DFT results

We ran r²SCAN+rVV10 on Ga₃Au₃Zr₂Cs (space group No. 187) and found that its magnetic moment per formula unit is 0.00 μB. We ran LDA on MgSc2MnO6 (space group R-3) and found that its magnetic moment per formula unit is 3.0 μB. We ran PBEsol on ReSnS₃Se (space group No. 156) (remark: another spin order may be lower) and found that its magnetic moment per formula unit is 0.83 μB. We ran r2SCAN on ZrHo₂CaN₄ (space group No. 42) (remark: 4f moments left out) and found that its magnetic moment per formula unit is 0.00 μB. When AlFeLa₂O₆ (space group No. 87) is calculated with HSE06 (remark: not the ground state), the magnetic moment per formula unit is 5.0 μB. We ran optB86b-vdW on ZrTeSe (space group No. 156) and found that its magnetic moment per formula unit is 0.00 μB. When Al₈In₈SbAs₁₅ (space group No. 17) is calculated with r²SCAN+rVV10, the magnetic moment per formula unit is 0.00 μB. When Ga2SeS (space group P63mc) is calculated with HSE06+D3, the magnetic moment per formula unit is 0.00 μB.